First-principles data

compound, symmetry, functional, result
monoclinic Ga₂NiNa₃O₆, C2/m, r2SCAN+U, electron mass parallel to the a-axis 4.5 m₀; electron effective mass me* along the b direction 11 m₀; conduction-band effective mass normal to the (001) plane 43 m₀
orthorhombic CuLaCaS₃, Pnma, r²SCAN, electron effective mass me* along the b direction 0.68 m₀; effective electron mass in the c direction 1.4 m₀; electron mass parallel to the a-axis 3.0 m₀
C16H10CrO6S, P21/m, r2SCAN+rVV10, electron effective mass me* along the b direction 20 m₀
orthorhombic BiMgBa₂Sb, Cmc2₁, r2SCAN+rVV10, electron mass parallel to the a-axis 0.18 m₀; effective electron mass in the c direction 0.67 m₀; electron effective mass me* along the b direction 0.91 m₀
orthorhombic PaCaNaS₄, Imma, r2SCAN+rVV10, electron effective mass me* along the b direction 2.8 m₀; electron mass parallel to the a-axis 14 m₀
monoclinic SrLiBO₃, P2₁/c, r²SCAN, me* at 4° from a 0.51 m₀; electron effective mass me* along the b direction 0.58 m₀; electron mass 4° off the ab-plane normal 0.62 m₀
MgInUCl6, P-31c, r2SCAN+U, in-plane (ab) electron effective mass 3.2 m₀; effective electron mass in the c direction 9.1 m₀
monoclinic TaInSrO₅, C2/c, r²SCAN, electron effective mass me* along the b direction 0.39 m₀; electron effective mass at 16° from the normal to the bc plane 0.47 m₀; electron effective mass me* at 16° from c 0.66 m₀
BaNpCl6, R-3, r2SCAN+rVV10, in-plane (ab) electron effective mass 34 m₀; effective electron mass in the c direction 26 m₀
hexagonal CdLiBO₃, P-6, r²SCAN, in-plane (ab) electron effective mass 0.55 m₀; effective electron mass in the c direction 0.42 m₀
monoclinic RuPu₃Cs₂O₁₂, C2/m, r²SCAN, electron effective mass me* at 11° from c 1.1 m₀; electron effective mass me* along the b direction 2.6 m₀; electron effective mass at 11° from the normal to the bc plane 4.9 m₀
LiBr·2H2O, P21/c, r2SCAN+rVV10, electron effective mass me* along the b direction 0.42 m₀; electron effective mass along a direction 11° from [101] 0.43 m₀; electron effective mass along a direction 10° from [10−1] 0.47 m₀
orthorhombic KCsS₃, Cmc2₁, r2SCAN+rVV10, electron mass parallel to the a-axis 0.41 m₀; effective electron mass in the c direction 0.78 m₀; electron effective mass me* along the b direction 3.5 m₀
La3BiMn8O20, Pm, r2SCAN+U, electron effective mass me* along the b direction 2.3 m₀; electron effective mass along a direction 4° from [10−1] 14 m₀
triclinic FeSeO₄F, P-1, r2SCAN+U, electron effective mass along a direction 4° from [011] 6.3 m₀; electron effective mass at 22° from the normal to the bc plane 11 m₀
orthorhombic SiSeS, Ima2, r2SCAN+rVV10, electron effective mass me* along the b direction 0.64 m₀; effective electron mass in the c direction 0.67 m₀; electron mass parallel to the a-axis 2.7 m₀
rhombohedral CaHfB₂O₆, R-3, r²SCAN, in-plane (ab) electron effective mass 1.5 m₀; effective electron mass in the c direction 2.5 m₀
monoclinic CrFe₃Li₃O₈, C2/m, r2SCAN+U, electron effective mass me* at 18° from c 3.5 m₀; electron effective mass me* along the b direction 4.8 m₀; electron effective mass at 18° from the normal to the bc plane 6.3 m₀
triclinic MnSb₄O₁₂, P1, r2SCAN+U, electron effective mass along a direction 16° from [011] 2.4 m₀; electron effective mass along a direction 11° from [01−1] 10 m₀; me* at 11° from a 21 m₀
orthorhombic V₃LaO₉, C222₁, r²SCAN, electron mass parallel to the a-axis 4.4 m₀; electron effective mass me* along the b direction 5.2 m₀; effective electron mass in the c direction 7.0 m₀
monoclinic MnCaP₂O₇, P2₁/c, r2SCAN+U, electron effective mass along a direction 13° from [101] 0.48 m₀; electron effective mass me* along the b direction 0.53 m₀; electron effective mass along [10−1] 0.56 m₀
orthorhombic MnLi₅Br₈, Cmmm, r2SCAN+U, effective electron mass in the c direction 1.6 m₀; electron mass parallel to the a-axis 26 m₀
monoclinic Sc₂Br₂Cl, C2/m, r2SCAN+rVV10, electron effective mass me* along the b direction 1.6 m₀; electron effective mass me* at 15° from c 3.7 m₀; electron effective mass at 15° from the normal to the bc plane 5.3 m₀
monoclinic Co₂VTaGe₂, Pm, r²SCAN, electron mass 2° off the ab-plane normal 0.37 m₀; electron effective mass me* along the b direction 0.72 m₀; me* at 2° from a 0.77 m₀
C10H8CuN10, P21/c, r2SCAN+rVV10, electron effective mass me* at 4° from c 8.6 m₀
SrB2O(OH)6·2H2O, P-1, r2SCAN+rVV10, electron effective mass along a direction 8° from [11−1] 0.53 m₀; electron effective mass along a direction 11° from [101] 0.56 m₀; electron effective mass along a direction 19° from [1−1−1] 0.58 m₀
trigonal Ge₃Te₂Se, P-3m1, r2SCAN+rVV10, in-plane (ab) electron effective mass 0.098 m₀; effective electron mass in the c direction 0.21 m₀
rhombohedral Sb₂Te₂Se, R3m, r2SCAN+rVV10, in-plane (ab) electron effective mass 0.13 m₀; effective electron mass in the c direction 0.28 m₀
orthorhombic MnK₂Se₂, Ibam, r2SCAN+rVV10, electron mass parallel to the a-axis 0.39 m₀; effective electron mass in the c direction 0.43 m₀; electron effective mass me* along the b direction 0.46 m₀
trigonal LaTlBr, P-3m1, r2SCAN+rVV10, in-plane (ab) electron effective mass 0.69 m₀; effective electron mass in the c direction 0.82 m₀
monoclinic C₁₆H₁₂F₅NO₂, P2₁, r2SCAN+rVV10, electron mass parallel to the a-axis 5.7 m₀
tetragonal InNaGeSe₄, I-4, r2SCAN+rVV10, in-plane (ab) electron effective mass 0.26 m₀; effective electron mass in the c direction 0.34 m₀